Within r²SCAN+U+rVV10, Ni7RuO16 [P-3m1] (remark: the magnetic order is undecided) is found to have a total spin moment per formula unit of 2.00 μB.

CdGa2SnAs4 [No. 82] was studied in r²SCAN+rVV10, where its total spin moment equals 0.00 μB/formula unit.

Within r2SCAN, FeNiRh [No. 107] is found to have a magnetic moment of 4.96 μB per formula unit.

Within r²SCAN+U, Cs3NiO2(O2)2 [C2/m] is found to have a magnetic moment of 0.00 μB/formula unit.